Within HSE06+D3, ScBr2I (#12) is found to have a conventional cell volume of 556.5 Å³ and a number of formula units Z of 4.
Within r2SCAN+rVV10, TaRaS3 (#194) is found to have a volume of the conventional unit cell of 240.7 Å³ and a number of formula units Z of 2.
Within r2SCAN, V6FeGe (Pm-3) is found to have a volume of the unit cell of 103.4 Å³, a number of atoms in the cell of 8 and a volume per atom of 12.92 Å³.
Tb2SiO4Se (#57) was studied in r2SCAN, where its volume of the unit cell equals 453.4 Å³ and its number of atoms in the cell equals 32.
Al (#225) was studied in PBEsol, where its unit cell volume equals 64.77 Å³ and its number of atoms in the cell equals 4.
AlGa2P3 (#156) was studied in CHGNet 0.3.0 (machine-learned potential), where its conventional cell volume (Z = 1) equals 125.2 Å³ and its volume per atom equals 20.86 Å³.
AlMoB MAB phase was studied in r2SCAN, where its cell volume equals 138.6 Å³ and its number of formula units Z equals 4.
Within r2SCAN+rVV10, CaTl2Br4 (C2/m) (remark: doubtful: it relaxed to a cell whose proportions differ from the given one's by over 8%) is found to have a unit cell volume of 455.9 Å³ and a number of atoms in the cell of 14.
Within PET-OMAD-S+D3(BJ) (machine-learned potential), Ga3PSb2 (I-4m2) is found to have a unit cell volume of 295.2 Å³ and a number of atoms in the cell of 12.
Within r2SCAN, Au6Cu5Mg (#71) is found to have a cell volume V (24 atoms) of 358.1 Å³.
GaHg2CsTe4 (#23) was studied in PBEsol, where its unit cell volume (16 atoms) equals 596.5 Å³.
HgMg3Se4 (#25) was studied in PBEsol, where its volume of the unit cell equals 214.5 Å³ and its number of formula units Z equals 1.